| compound | symmetry | system | functional | remark | result | measured |
|---|---|---|---|---|---|---|
| CdBeTe2 | Pmc2_1 | - | r²SCAN | - | powder SHG coefficient 19.5 pm/V; largest nonlinear optical coefficient d with fundamental and second harmonic polarised in the same direction 41.3 pm/V; Miller coefficient 0.081 pm/V | - |
| LaAuO3 | Ama2 | - | revPBE0 | - | lowest optical phonon frequency at Γ (imaginary shown as negative) 95.90 1/cm | - |
| antifluorite Li2Se | - | - | vdW-DF-cx | - | ΔH_f -1.3 eV atom⁻¹ | formation enthalpy = -96 kcal/mol (298 K) |
| aluminum phosphide (110)/GST124(0001) junction | - | - | r²SCAN+rVV10 | - | ideal work of separation (W_sep) 0.300 J/m2; minimum atom–atom distance between film and substrate 3.02 angstrom; interface dipole 0.670 eV | - |
| RhAsS | Pca2_1 | - | r²SCAN | - | average total dielectric constant (electronic + ionic) 19.6; mean energy ⟨ħω⟩ of the polar phonon modes 33 meV; average phonon energy ⟨ħω⟩ 31 meV | - |
| rock salt-structured sodium fluoride (001)/indium(101) interface | - | - | r²SCAN+rVV10 with HSE06 band edges | - | n-type barrier height 3.23 eV | - |
| TaPt2 on Ga2AsSb(001) | - | - | r²SCAN with HSE06 band edges | this method failed its lab check | n-type barrier height 0.10 eV; p-type barrier height 0.31 eV | - |
| C10H10N2O6 | P2_1/c | - | r²SCAN+rVV10 | - | mean Bader atomic volume of carbon 7.5 Å3; mean Bader atomic volume of hydrogen 4.2 Å3; mean Bader atomic volume of oxygen 16.8 Å3; mean Bader atomic volume of nitrogen 13.0 Å3 | - |
| BaCu2MnBr8 | C2/m | - | r²SCAN+U+rVV10 | - | E_VBM − E_VBM(opposite spin) 0.10 eV; opposite-spin conduction band edge above the CBM 3.50 eV | - |
| Rb3OsH7 | Fmm2 | - | r²SCAN | - | average net Bader charge per Rb atom 0.80 e; average net Bader charge per Os atom 0.48 e; average net Bader charge per H atom -0.41 e | - |
| K2PoCl6 | P2_1/c | - | r²SCAN+rVV10 | - | ΔH_f -1.6 eV atom⁻¹ | - |
| C26H20B2F8N8Pd | P-1 | - | r²SCAN+rVV10 | - | cell volume per atom 10 Å³/atom | - |
| Y7Co4InGe12 | P4/m | - | r²SCAN | - | ΔH_f -0.7 eV atom⁻¹ | - |
| Cs2CaZnAs2 | Ibam | - | r²SCAN+rVV10 | - | electron mass parallel to the a-axis 0.38 m_0; conduction-band effective mass along c 0.48 m_0; electron effective mass along [010] 0.96 m_0 | - |
| VO(AsO4) | P21/c | at 600 K | r²SCAN+rVV10 | - | lattice thermal conductivity κ_L 3.5 W/m·K; isotope-pure lattice thermal conductivity (LTC) 3.5 W/m·K; phonon thermal conductivity κ_ph in grains of size 100 nm 3.0 W/m·K; lattice thermal diffusivity α_L 1.1 mm²/s; isochoric heat capacity Cv 3.14 MJ/(m³ K); C_v-weighted anharmonic phonon linewidth as % of frequency 3.7 | - |
| Mg2ZnIn | P4/mmm | - | r²SCAN | - | ε_1 at 633 nm -20; ε_2 at 633 nm 22 | - |
| ahlfeldite (NiSeO3·2H2O) | - | - | r²SCAN+U | - | Curie-Weiss temperature θ_CW -15 K | - |
| CsKCd2Sb2 | P-3m1 | - | r²SCAN+rVV10 | - | m_h* (ab plane) 0.23 m_0; hole eff. mass (c direction) 3.9 m_0 | - |
| La2ZrInO | P4/mmm | - | MACE-MPA-0 (machine-learned potential) | - | polycrystalline shear modulus in the Voigt-Reuss-Hill approximation 30.78 GPa; aggregate Young's modulus Y (VRH) 81.30 GPa; elastic tensor component C11 119.0 GPa; elastic tensor component C12 31.64 GPa; elastic tensor component C13 65.72 GPa; elastic tensor component C33 131.2 GPa | - |
| amorphous Si9Se91 | - | - | r²SCAN | a learned potential made the glass | ε_s 8.138 | - |
| RaInO6I | P312 | - | GGA-PBEsol | - | cell volume per atom 17 Å³/atom | - |
| La2Cu2O2TeS | P4mm | - | r²SCAN | signs depend on the cell's orientation | electronic contribution to the electro-optic coefficient r51 -0.17 pm/V; electronic contribution to the electro-optic coefficient r33 0.39 pm/V; electronic contribution to the electro-optic coefficient r13 -0.14 pm/V | - |
| DyNi4Si | Cmmm | - | r²SCAN | - | unscreened Drude ħω_p 4.44 eV; lowest principal unscreened plasma frequency 3.87 eV; first (lowest) plasmon energy 16.81 eV; plasmonic figure of merit −ε′/ε″ at 633 nm 0.44; solar absorptance of an opaque sample 34 %; visible light transmittance of a 10 nm film 28 % | - |
| zirconium disilicide (010)/palladium monosilicide (011) junction | - | - | r²SCAN+rVV10 | - | minimum atom–atom distance between film and substrate 2.48 angstrom | - |